First-principles data

Compound  Space group  Case  Method  Result  expt.
monoclinic ordered In₀.₅Ga₀.₅Se₀.₇₅Te₀.₂₅  Cm  (100)-plane biaxial strain: +1%  SevenNet-0+D3(BJ) (machine-learned potential)  lowest optical phonon at the zone centre (negative if imaginary) 26.68 cm⁻¹  -
tetragonal Y₃Co₄B₄C₃  I4/mmm  -  r2SCAN  resistivity times mean free path along worst axis 74.9 ×10⁻¹⁶ Ω m²  -
monoclinic FeGe₂  C2/m  -  r2SCAN  log moment slope with log volume 2.31; hydrostatic bulk modulus 101 GPa  -
monoclinic CaNiP₄O₁₂  C2/c  -  HSE06  sizes of the largest moments within atomic spheres (Ni) 1.76 μB  -
tetragonal VCrGa  I4mm  -  r2SCAN  bulk modulus 122 GPa  -
trigonal BiMgRuO₆  P3̄1c  temp. 600 K  r2SCAN  lattice thermal conductivity within one 100 nm grain (a) 2.2 W/(m K); lattice thermal conductivity within one 100 nm grain (b) 2.2 W/(m K); lattice thermal conductivity within one 100 nm grain (c) 1.3 W/(m K)  -
cubic Zr₃Ta₃N  Fd3̄m  (100) facet, terminated by half a plane of Ta₂N₂ over 2 Ta  r2SCAN  work function 3.48 eV  -
Mg2TiCo5B2  P4/mbm  -  r2SCAN  mean interband ε2 from 800 to 2500 nm 28  -
hexagonal SiO₂  P6₂22  -  HSE06  theoretical band gap 7.50 eV  SiO2 (phase not stated): band gap 9.0 eV (300 K)
orthorhombic Ba₂ZnHfS₅  Cmc2₁  temp. 300 K  r2SCAN+rVV10  lattice thermal conductivity within one 100 nm grain (a) 2.5 W/(m K); lattice thermal conductivity within one 100 nm grain (b) 0.63 W/(m K); lattice thermal conductivity within one 100 nm grain (c) 0.89 W/(m K)  -
monoclinic ScInF₄  C2/c  native F interstitial  DD-RSH-CAM  transition level above valence band (+1/-1) 1.79 eV; transition level below conduction band (+1/-1) 2.98 eV  -
tetragonal KLiMnI₄  I4̄  -  r2SCAN + spin-orbit coupling  magnetic anisotropy constant 0.45 MJ/m³; magnetic anisotropy energy 0.77 meV per magnetic atom  -